At the r²SCAN+rVV10 level, ZrTeSe (C2/m) shows an energy above hull of 3 meV/atom, a cohesive energy of 5.04 eV/atom, a states at Fermi level of 0.04 per eV per atom, an unenhanced Sommerfeld coefficient of 0.27 mJ/(mol K²), a density of 5.77 g/cm³ and a formation energy with spin-orbit coupling of -1.307 eV/atom.

According to r²SCAN, quasi-harmonic to first order, at constant pressure, with the electrons' part, if any, rhombohedral Ag7Na6 (No. 166) has a heat capacity at constant pressure at 300 K by r2SCAN of 330 J/(mol K).

At the DFT (r2SCAN) level, orthorhombic Sn6NiLu2 (No. 65) shows an energy above hull of 1 meV/atom, a cohesive energy of 4.05 eV/atom, a states at Fermi level of 0.31 per eV per atom, an unenhanced Sommerfeld coefficient of 6.66 mJ/(mol K²), a density of 8.86 g/cm³ and a formation energy with spin-orbit coupling of -0.392 eV/atom.

At the PBEsol+DMFT level, Zr3TiO (Pm-3m) shows an electronic heat capacity coefficient γ of 11.155 mJ/(mol K²).

At the DFT (r2SCAN) level, the Pd2Sn intermetallic shows a volume change on forming from the elements of -12.2 %, a heat of formation of -167.4 kJ/mol and an energy above competing phases of -7.5 kJ/mol.

According to DFT (r2SCAN), tetragonal SnCu4Ba2Sb3 (No. 115) has an energy above hull of 5 meV/atom, a cohesive energy of 3.58 eV/atom, a states at Fermi level of 0.31 per eV per atom, an unenhanced Sommerfeld coefficient of 7.2 mJ/(mol K²), a density of 7.14 g/cm³ and a formation energy with spin-orbit coupling of -0.523 eV/atom.

At the DFT (r2SCAN) level, rhombohedral W5Nb2 (No. 166) shows an energy above hull of 7 meV/atom, a cohesive energy of 7.58 eV/atom, a states at Fermi level of 0.41 per eV per atom, an unenhanced Sommerfeld coefficient of 6.72 mJ/(mol K²), a density of 15.97 g/cm³ and a formation energy with spin-orbit coupling of -0.043 eV/atom.

At the DFT (r2SCAN) level, Ba6MgGa (I4/mmm) shows an energy above hull of 25 meV/atom, a cohesive energy of 2.22 eV/atom, a states at Fermi level of 0.60 per eV per atom, an unenhanced Sommerfeld coefficient of 11.36 mJ/(mol K²) and a density of 3.66 g/cm³.

At the DFT (r2SCAN) level, orthorhombic Ir2La7Te2 (No. 44) shows an energy above hull of 57 meV/atom, a cohesive energy of 5.21 eV/atom, a states at Fermi level of 0.68 per eV per atom, an unenhanced Sommerfeld coefficient of 17.5 mJ/(mol K²), a density of 7.69 g/cm³ and a formation energy with spin-orbit coupling of -0.988 eV/atom.

According to r²SCAN+rVV10, orthorhombic Y2BaTe4 (No. 63) has a vibrational entropy (50 K) of 59.5 J/(mol K), a vibrational entropy (100 K) of 143.5 J/(mol K), a vibrational entropy (200 K) of 252.0 J/(mol K), a vibrational entropy (298 K) of 319.2 J/(mol K), a vibrational entropy (600 K) of 439.6 J/(mol K) and a vibrational entropy (1000 K) of 528.5 J/(mol K).

At the r²SCAN+rVV10, harmonic level, tetragonal Sn2ZnHgSb4 (No. 82) shows a ratio of the lowest phonon gap's upper edge to its lower (1 if there is no gap) by r2SCAN of 1.08, a zero-point energy by r2SCAN of 21.8 meV per atom and a vibrational entropy at 298 K by r2SCAN of 354.4 J/(mol K).

According to PBEsol+DMFT, the hexagonal AlCo3Sc2 (10-10) surface (No. 194) (8.7 Å slab) has an electronic heat capacity coefficient γ of 23.532 mJ/(mol K²).

At the DFT (r2SCAN) level, cubic PdP3 (No. 204) shows a vibrational entropy (50 K) of 4.8 J/(mol K), a vibrational entropy (100 K) of 22.4 J/(mol K), a vibrational entropy (200 K) of 62.4 J/(mol K), a vibrational entropy (298 K) of 94.4 J/(mol K), a vibrational entropy (600 K) of 158.8 J/(mol K) and a vibrational entropy (1000 K) of 208.8 J/(mol K).

At the DFT (r2SCAN) level, tetragonal SnPt4Y2Ge3 (No. 115) shows an energy above hull of 64 meV/atom, a cohesive energy of 5.49 eV/atom, a states at Fermi level of 0.63 per eV per atom, an unenhanced Sommerfeld coefficient of 14.9 mJ/(mol K²), a density of 11.27 g/cm³ and a formation energy with spin-orbit coupling of -0.885 eV/atom.

At the PBEsol+DMFT level, tetragonal AlPd8 (No. 139) shows an electronic heat capacity coefficient γ of 23.715 mJ/(mol K²).

According to PBEsol+DMFT, Sr2RhCdN (P4/mmm) has an electronic heat capacity coefficient γ of 4.335 mJ/(mol K²).

At the DFT (r2SCAN) level, Sr2Sb2O7 (Imma) shows a vibrational entropy (50 K) of 15 J/(mol K), a vibrational entropy (100 K) of 56 J/(mol K), a vibrational entropy (200 K) of 146 J/(mol K), a vibrational entropy (298 K) of 223 J/(mol K), a vibrational entropy (600 K) of 389 J/(mol K) and a vibrational entropy (1000 K) of 522 J/(mol K).

At the PBEsol+DMFT level, monoclinic Ru2CaS4O2 (No. 5) shows an electronic heat capacity coefficient γ of 12.915 mJ/(mol K²).

According to DFT (r2SCAN), tetragonal InRhMg (No. 131) has an energy above hull of 0.0 meV/atom, a cohesive energy of 3.70 eV/atom, a states at Fermi level of 0.31 per eV per atom, an unenhanced Sommerfeld coefficient of 2.22 mJ/(mol K²) and a density of 6.63 g/cm³.

According to DFT (r2SCAN), orthorhombic TiYS3 (No. 62) has an energy above hull of 43 meV/atom, a cohesive energy of 5.52 eV/atom, a states at Fermi level of 0.15 per eV per atom, an unenhanced Sommerfeld coefficient of 1.70 mJ/(mol K²) and a density of 3.90 g/cm³.

According to r²SCAN+rVV10, monoclinic RhTaTe2 (No. 14) has an energy above hull of 53 meV/atom, a cohesive energy of 5.24 eV/atom, a states at Fermi level of 0.17 per eV per atom, an unenhanced Sommerfeld coefficient of 1.56 mJ/(mol K²), a density of 9.26 g/cm³ and a formation energy with spin-orbit coupling of -0.444 eV/atom.

According to PBEsol+DMFT, hexagonal RuLaP (No. 194) has an electronic heat capacity coefficient γ of 7.095 mJ/(mol K²).

According to r²SCAN+rVV10, amorphous As28Sb6Te52Se14 (remark: a learned potential made the glass) has a vibrational entropy at 300 K of 5.70 k_B per atom and a zero-point energy of 20.4 meV/atom.

According to DFT (r2SCAN), monoclinic Zn3Au9Ba (No. 12) has an energy above hull of 33 meV/atom, a cohesive energy of 3.18 eV/atom, a states at Fermi level of 0.28 per eV per atom, an unenhanced Sommerfeld coefficient of 8.6 mJ/(mol K²), a density of 14.43 g/cm³ and a formation energy with spin-orbit coupling of -0.313 eV/atom.

According to PBEsol+DMFT, orthorhombic Ir2V3Zr3 (No. 25) has an electronic heat capacity coefficient γ of 23.032 mJ/(mol K²).

At the PBEsol+DMFT level, monoclinic Al6Cu3Ni2Co (No. 6) shows an electronic heat capacity coefficient γ of 11.59 mJ/(mol K²).

According to DFT (r2SCAN), monoclinic Al2Au2Ba (No. 15) has an energy above hull of 0.0 meV/atom, a cohesive energy of 3.90 eV/atom, a states at Fermi level of 0.36 per eV per atom, an unenhanced Sommerfeld coefficient of 4.20 mJ/(mol K²), a density of 7.83 g/cm³ and a formation energy with spin-orbit coupling of -0.717 eV/atom.

According to r²SCAN, quasi-harmonic to first order, at constant pressure, with the electrons' part, if any, Ca2MgIrO6 (P21/c) has a heat capacity at constant pressure at 300 K by r2SCAN of 196 J/(mol K).

At the DFT (r2SCAN) level, tetragonal SnAlPd2 (No. 123) shows an energy above hull of 112 meV/atom, a cohesive energy of 4.37 eV/atom, a states at Fermi level of 0.25 per eV per atom, an unenhanced Sommerfeld coefficient of 2.32 mJ/(mol K²), a density of 9.10 g/cm³ and a formation energy with spin-orbit coupling of -0.597 eV/atom.

At the r²SCAN+rVV10 level, monoclinic Bi2SrO4 (No. 12) shows an isochoric heat capacity (50 K) of 44.1 J/(mol K), an isochoric heat capacity (100 K) of 84.0 J/(mol K), an isochoric heat capacity (200 K) of 127.4 J/(mol K), an isochoric heat capacity (298 K) of 147.0 J/(mol K), an isochoric heat capacity (600 K) of 166.6 J/(mol K) and an isochoric heat capacity (1000 K) of 171.5 J/(mol K). Experimentally, Bi2SrO4 (C2/m) has a heat capacity of 155.6 J/(mol K) (298.15 K).

At the DFT (r2SCAN) level, cubic Zn13Ca (No. 226) shows an energy above hull of 4 meV/atom, a cohesive energy of 1.70 eV/atom, a states at Fermi level of 0.15 per eV per atom, an unenhanced Sommerfeld coefficient of 4.9 mJ/(mol K²) and a density of 6.80 g/cm³.

At the DFT (r2SCAN) level, orthorhombic In6Sc5 (No. 71) shows an energy above hull of 67 meV/atom, a cohesive energy of 3.60 eV/atom, a states at Fermi level of 0.61 per eV per atom, an unenhanced Sommerfeld coefficient of 15.7 mJ/(mol K²) and a density of 5.90 g/cm³.